crystal; space group; theory; result
Li3Ce3HfS8; R-3m; r²SCAN; "average Li Bader charge 0.91 e; average Ce Bader charge 1.87 e; average Hf Bader charge 2.28 e; average S Bader charge -1.33 e"
Sc2Ir; Pnma; r²SCAN; "average Sc Bader charge 1.48 e; average Ir Bader charge -2.96 e"
Nb2Mn3Ir; C2/m; r²SCAN; "average Nb Bader charge 0.90 e; average Mn Bader charge 0.04 e; average Ir Bader charge -1.94 e"
CoAuSb2; P-3m1; r²SCAN; "average Co Bader charge -0.10 e; average Au Bader charge -0.51 e; average Sb Bader charge 0.30 e"
Ba2LaAg3O6; P4/mmm; r²SCAN; "average Ag Bader charge 0.68 e; average Ba Bader charge 1.57 e; average La Bader charge 2.13 e; average O Bader charge -1.22 e"
Rb2As2P; Fmmm; r2SCAN+rVV10; "average Rb Bader charge 0.77 e; average As Bader charge -0.45 e; average P Bader charge -0.64 e"
NbW3Mo6; P21/m; r²SCAN; "average Nb Bader charge 0.69 e; average W Bader charge -0.11 e; average Mo Bader charge -0.06 e"
CaScPd2; P4/mmm; r²SCAN; "average Ca Bader charge 1.32 e; average Sc Bader charge 1.61 e; average Pd Bader charge -1.46 e"
Sc2MnZn16; R3m; r²SCAN; "average Sc Bader charge 1.53 e; average Mn Bader charge 0.38 e; average Zn Bader charge -0.21 e"
Na2MnSe3; C2/m; r²SCAN; "average Na Bader charge 0.85 e; average Mn Bader charge 1.20 e; average Se Bader charge -0.96 e"
KAg2AmTe4; I4mm; r2SCAN+rVV10; "average K Bader charge 0.79 e; average Ag Bader charge 0.09 e; average Am Bader charge 1.34 e; average Te Bader charge -0.58 e"
Pd5Pt; C2/m; r²SCAN; "average Pd Bader charge 0.04 e; average Pt Bader charge -0.21 e"